Calculations on ZnRhIrTi [F-43m, No. 216] with PBEsol+DMFT yield a Sommerfeld constant of 0.960 mJ/(mol K²). Calculations on Ru<sub>3</sub>CoY<sub>2</sub>P<sub>4</sub> [C222, No. 21] ((001)-plane biaxial strain: +1%) with PBEsol+DMFT yield a Sommerfeld constant of 21.06 mJ/(mol K²). Calculations on Ir<sub>2</sub>FeCr [Pmmm, No. 47] (+3% biaxial strain in (001), no Poisson relaxation) with PBEsol+DMFT yield a Sommerfeld constant of 49.12 mJ/(mol K²). With PBEsol+DMFT, we obtain for the (001) facet of AgCr<sub>2</sub>S<sub>4</sub> [C2/m, No. 12] (5.3 Å thick film) a Sommerfeld constant of 12.033 mJ/(mol K²). Calculations on MnP-type PdSi with PBEsol+DMFT yield a Sommerfeld constant of 1.110 mJ/(mol K²). With PBEsol+DMFT, we obtain for NbSSe [P3m1, No. 156] a Sommerfeld constant of 8.598 mJ/(mol K²). Calculations on the (001) surface of TiW2 [I4/mmm] (4.7 Å film) with PBEsol+DMFT yield a Sommerfeld constant of 6.138 mJ/(mol K²). With PBEsol+DMFT, we obtain for CaTi2O4 [Cmcm] (+1.5% shear strain between [100] and [001]) a Sommerfeld constant of 10.591 mJ/(mol K²).